Computed values

Al7Sb5As2 (R3m), -1% biaxial strain in the (0001) plane / r2SCAN meta-GGA / ε⊥ (normal to the (0001) plane) 0.516 %
ferroelectric LiNbO3 (R3c), -1% biaxial strain parallel to (0001) / r2SCAN meta-GGA / ε⊥ (normal to the (0001) plane) 0.586 %
Zr2SiC (P6_3/mmc), -0.5% biaxial strain parallel to (0001) / r2SCAN meta-GGA / ε⊥ (normal to the (0001) plane) 0.368 %
Hf3S3Se2Te (P3m1), +2.25% biaxial strain in the (0001) plane / r²SCAN+D3(BJ) / ε⊥ (normal to the (0001) plane) -1.093 %
HfZr3Se6Te2 (P3m1), +0.75% biaxial strain parallel to (0001) / r²SCAN+D3(BJ) / ε⊥ (normal to the (0001) plane) -0.385 %